Task: estimate the r²SCAN with spin–orbit coupling result for Sr2ThS4 (strontium thorium sulfide) in #55.
Answer: r2SCAN gap with the coupling 2.90 eV

Task: estimate the r²SCAN with spin–orbit coupling result for CaMg2(PO4)2 in P-3.
Answer: r2SCAN gap with the coupling 5.66 eV